{"formula": "Pb2Cd2S3Te", "sg": "R3m, rhombohedral", "xc": "vdW-DF3-opt2", "volume of the conventional unit cell (hexagonal axes, 24 atoms) [Å³]": 757.0, "volume per atom [Å³]": 31.54}
{"formula": "Pt2B", "sg": "P63/mmc, hexagonal", "xc": "PET-OMATPES (a learned potential that was trained on r2SCAN), at its own relaxed structure and not DFT's", "volume of the conventional unit cell [Å³]": 76.92, "number of formula units Z": 2, "volume per atom [Å³]": 12.82}
{"formula": "ScVO4 (scandium vanadate)", "sg": "C2/m, monoclinic", "xc": "r2SCAN meta-GGA", "volume of the conventional unit cell [Å³]": 304.3, "number of formula units Z": 4}
{"formula": "RbZnP", "sg": "P-6m2, hexagonal", "xc": "r2SCAN+D3(BJ)+SOC", "volume of the conventional unit cell [Å³]": 76.60, "number of atoms in the cell": 3}
{"formula": "Co6Pd2FeNi", "sg": "Amm2, orthorhombic", "xc": "DFT (PBEsol)", "volume of the conventional unit cell (Z = 2) [Å³]": 229.6, "volume per atom [Å³]": 11.48}
{"formula": "YZr2B6", "sg": "P6/mmm, hexagonal", "xc": "DFT (PBEsol)", "volume of the conventional unit cell [Å³]": 95.42, "number of atoms in the cell": 9, "volume per atom [Å³]": 10.60}
{"formula": "Al7N5P2", "sg": "R3m, rhombohedral", "xc": "r2SCAN meta-GGA", "volume of the conventional unit cell (hexagonal axes) [Å³]": 534.5, "number of formula units Z": 3, "volume per atom [Å³]": 12.73}
{"formula": "CdPb2Sn3Te5S", "sg": "P1, triclinic", "xc": "DFT (PBEsol)", "volume of the conventional unit cell [Å³]": 358.5, "number of formula units Z": 1}
{"formula": "ordered CGe2.5Si2.5", "sg": "P3m1, trigonal", "xc": "MACE-MPA-0 (machine-learned potential)", "volume of the conventional unit cell [Å³]": 216.5, "number of atoms in the cell": 12}
{"formula": "Cd3ZnTe4", "sg": "P-43m", "xc": "CHGNet 0.3.0 (machine-learned potential)", "volume of the conventional unit cell (8 atoms) [Å³]": 276.4}
{"formula": "CsAgPtF6", "sg": "P312, trigonal", "xc": "DFT (PBEsol)", "volume of the conventional unit cell [Å³]": 188.2, "number of formula units Z": 1, "volume per atom [Å³]": 20.91}
{"formula": "CuAgIn2Sb2S8", "sg": "Imm2, orthorhombic", "xc": "BEEF-vdW", "volume of the conventional unit cell (Z = 2) [Å³]": 651.0}